crystal, symmetry, case, method, remark, result
Ag₆ZnGa₅, "C2/m, #12", -, r2SCAN meta-GGA, -, reflectance (450 nm) 80 %; reflectance (550 nm) 81 %; reflectance (633 nm) 80 %; reflectance (650 nm) 80 %
PtAu₂Sn₄, "C2/m, #12", -, r2SCAN meta-GGA, -, nearest neighbours (Au–Sn) 2.75 Å; nearest neighbours (Pt–Au) 2.77 Å; nearest neighbours (Pt–Sn) 2.80 Å
SrCu2GeSe4, Ama2, "N on Se's site, site 4b at 0.25 0.05 0.25", r²SCAN with HSE06 band edges, further charges may be stable, transition level above valence band (0/-1) 0.34 eV; transition level below conduction band (0/-1) 1.36 eV
Rb₂K₂HgBi₂, "R3̄m, #166", -, r²SCAN shifted to the HSE06 gap+SOC, -, theoretical onset above band gap 0.53 eV; onset of direct absorption at 10 per μm 1.60 eV; direct absorption at 589 nm 12 per μm; efficiency of an ideal solar cell 0.5 μm thick by direct absorption 13.9 %
Ba₄Bi₃NiO₁₂, "Im3̄m, #229", -, r²SCAN+U, -, quadrupole coupling size (Bi) 235 MHz; highest NQR line (Bi) 39.2 MHz; field gradient Vzz (Ni) 0.00 ×10²¹ V/m²
CaPd₂Si₂, "I4/mmm, #139", -, r2SCAN meta-GGA, -, root mean square Fermi speed 0.61 ×10⁶ m/s; coupling weighted logarithmic mean phonon energy 17 meV; coupling weighted root mean square phonon energy 24 meV; lambda times mean square phonon energy 270 meV²; phonon energy below which half of lambda lies 15 meV; highest phonon energy 47 meV
Ba5OSe4, I4, -, r²SCAN+rVV10, -, volume 33 Å³ per atom
Na₄Ac₃PuS₈, "R3̄m, #166", -, r²SCAN+rVV10, -, energy above hull 16 meV/atom; cohesive energy 4.82 eV/atom; density 5.07 g/cm³; formation energy with spin-orbit coupling -2.039 eV/atom
CMn₂, "P3̄m1, #164", -, MACE-MPA-0 (machine-learned potential), -, lowest optical phonon at the zone centre (negative if imaginary) 176.2 cm⁻¹
RbSrRhF₆, "Imma, #74", -, r2SCAN meta-GGA, -, field gradient Vzz (Rb) 3.63 ×10²¹ V/m²; field gradient's asymmetry (Rb) 0.17; quadrupole coupling size (Rb) 11.7 MHz; highest NQR line (Rb) 5.89 MHz; field gradient Vzz (Sr) 8.03 ×10²¹ V/m²; field gradient's asymmetry (Sr) 0.76
YNiAl3, Pnma, -, r2SCAN meta-GGA, -, plasma frequency 3.63 eV; rms Fermi velocity 4.90 ×10⁵ m/s; resistivity times mean free path 19.4 ×10⁻¹⁶ Ω m²; lowest plasma frequency 2.28 eV; highest plasma frequency 5.09 eV; resistivity times mean free path along best axis 9.89 ×10⁻¹⁶ Ω m²
Ga₂TeS₂, "Cc, #9", "point defect V(S), 4a (0.19, 0.09, 0.61), allowed μi giving the lowest defect ΔHf", r²SCAN+rVV10 with HSE06 band edges, -, formation energy with Fermi level at valence band top (charge +2) 0.46 eV; formation energy with Fermi level at valence band top (charge +1) 1.06 eV; formation energy with Fermi level at valence band top (charge 0) 0.94 eV; formation energy with Fermi level at valence band top (charge -1) 2.83 eV; formation energy with Fermi level at valence band top (charge -2) 4.76 eV
Mo₃S₄Se₂, "Cm, #8", (001) in-plane biaxial strain of +1.5%, HSE06+D3, -, longest distance from Mo to its first shell of neighbours 2.510 Å; strain normal to the (001) plane -1.309 %
La₄GaSi₃, "Pmm2, #25", -, r2SCAN meta-GGA, -, density 5.55 g/cm³; energy above competing phases 3 meV/atom; cohesive energy 4.86 eV/atom; states at Fermi level 0.50 per eV per atom
Ag₄MnGe₂S₇, "Cc, #9", -, r2SCAN meta-GGA, -, isochoric specific heat at 298 K 0.374 J/(g K)
Au2Cu, I4/mmm, -, HSE06 hybrid DFT, "doubtful: the cells may differ in a second way, such as a distortion that only some of them made, so their differences needn't come from the stated change", density of states within about 0.4 eV of the Fermi level 0.235 states/eV per atom
amorphous Fe69P24B7, -, -, r2SCAN meta-GGA, a learned potential made the glass, harmonic heat capacity (100 K) 0.249 J/(g K); harmonic heat capacity (150 K) 0.350 J/(g K); harmonic heat capacity (200 K) 0.410 J/(g K); harmonic heat capacity (250 K) 0.446 J/(g K); harmonic heat capacity (300 K) 0.469 J/(g K); harmonic heat capacity (400 K) 0.495 J/(g K)
MnAg₃Au₆, "P1̄, #2", -, r2SCAN meta-GGA, -, states at Fermi level with spin-orbit coupling 0.29 per eV per atom
CsLa₃CBr₆, "C2/m, #12", -, r²SCAN+rVV10, -, "electrons per atom (filled shells, C 2p) 3.0; band centre from the valence band top (filled shells, C 2p) -3.88 eV; electrons per atom (filled shells, Br 4p) 5.4; band centre from the valence band top (filled shells, Br 4p) -5.08 eV"
Cu₃Mg(OH)₆Cl₂, "P3̄m1, #164", -, r²SCAN+rVV10, -, theoretical layer band gap 0.98 eV; theoretical layer least direct gap within one spin 1.05 eV
Ba₅TiN₄F₂, "Amm2, #38", -, r2SCAN meta-GGA, -, "electrons per atom (filled shells, Ba 5p) 5.9; band centre from the valence band top (filled shells, Ba 5p) -13.02 eV; electrons per atom (filled shells, Ti 3d) 2.5; band centre from the valence band top (filled shells, Ti 3d) -1.83 eV; electrons per atom (filled shells, N 2p) 4.5; band centre from the valence band top (filled shells, N 2p) -1.42 eV"
TlNiNpS₃, "P2₁/m, #11", -, HSE06 hybrid DFT, -, theoretical band gap 0.0 eV
Ti2SnO6, P-31m, -, r2SCAN meta-GGA, -, "electrons per atom (filled shells, O 2p) 4.9; band centre from the valence band top (filled shells, O 2p) -2.43 eV"
MgYScHfO₆, "R3, #146", -, DFT (PBEsol), -, lowest optical phonon at the zone centre (negative if imaginary) 145.7 cm⁻¹; mean electronic relative permittivity 4.328; long-wavelength refractive index (mean over directions) 2.080; birefringence (extraordinary less ordinary index) -0.045